Y2MnGe4O12 (Cmme, no. 67)
functional: r2SCAN+U
Y 4d orbital occupancy per atom: 1.1
barycentre of the filled part of the Y 4d band referenced to the valence band edge Ev: -4.40 eV
Mn 3d orbital occupancy per atom: 5.1
barycentre of the filled part of the Mn 3d band referenced to the valence band edge Ev: -2.50 eV
Ge 4s orbital occupancy per atom: 0.5
barycentre of the filled part of the Ge 4s band referenced to the valence band edge Ev: -8.75 eV

rubidium gadolinium chromium oxide Rb5GdCr4O16 (P2/m, no. 10)
functional: r2SCAN
Cr 3d orbital occupancy per atom: 3.9
barycentre of the filled part of the Cr 3d band referenced to the valence band edge Ev: -3.60 eV
O 2p orbital occupancy per atom: 4.7
barycentre of the filled part of the O 2p band referenced to the valence band edge Ev: -2.03 eV

C9H10N2O5 (P-1, no. 2)
functional: r2SCAN+rVV10
N 2p orbital occupancy per atom: 3.9
barycentre of the filled part of the N 2p band referenced to the valence band edge Ev: -4.06 eV

CuSeO4 (P21/m, no. 11)
functional: r2SCAN
Cu 3d orbital occupancy per atom: 9.2
barycentre of the filled part of the Cu 3d band referenced to the valence band edge Ev: -2.11 eV
Se 4p orbital occupancy per atom: 1.4
barycentre of the filled part of the Se 4p band referenced to the valence band edge Ev: -6.55 eV
O 2p orbital occupancy per atom: 4.9
barycentre of the filled part of the O 2p band referenced to the valence band edge Ev: -3.56 eV

Pd2V3TeS6 (P-62m, no. 189)
functional: r2SCAN
Te 5p orbital occupancy per atom: 3.9
occupied Te 5p band center relative to the Fermi level: -3.62 eV
S 3p orbital occupancy per atom: 4.4
occupied S 3p band center relative to the Fermi level: -4.34 eV

intermetallic Ti3Rh4Ga (Pmma, no. 51)
functional: r2SCAN
Ti 3d orbital occupancy per atom: 2.7
occupied Ti 3d band center relative to the Fermi level: -2.85 eV
Rh 4d orbital occupancy per atom: 8.3
occupied Rh 4d band center relative to the Fermi level: -3.43 eV
Ga 4s orbital occupancy per atom: 1.2
occupied Ga 4s band center relative to the Fermi level: -7.69 eV

strontium plutonium nitride SrPuN2 (R-3m, no. 166)
functional: r2SCAN
Pu 6d orbital occupancy per atom: 1.7
barycentre of the filled part of the Pu 6d band referenced to the valence band edge Ev: -2.77 eV
Pu 5f orbital occupancy per atom: 5.0
barycentre of the filled part of the Pu 5f band referenced to the valence band edge Ev: -1.23 eV
N 2p orbital occupancy per atom: 4.1
barycentre of the filled part of the N 2p band referenced to the valence band edge Ev: -2.42 eV

intermetallic V6RhAl (Pm-3, no. 200)
functional: r2SCAN
V 3d orbital occupancy per atom: 4.0
occupied V 3d band center relative to the Fermi level: -1.68 eV
Rh 4d orbital occupancy per atom: 8.2
occupied Rh 4d band center relative to the Fermi level: -3.76 eV
Al 3p orbital occupancy per atom: 2.6
occupied Al 3p band center relative to the Fermi level: -3.00 eV